HSE06 run on rhombohedral Li₂TlLaBr₆ (R3) finished: computed direct gap E_g^dir = 4.71 eV, computed band gap with SOC = 4.38 eV, computed minimum direct band gap with spin-orbit coupling = 4.40 eV
HSE06 run on SbPO4 (P21/m) finished: computed direct gap E_g^dir = 5.83 eV, computed band gap with SOC = 5.42 eV, computed minimum direct band gap with spin-orbit coupling = 5.76 eV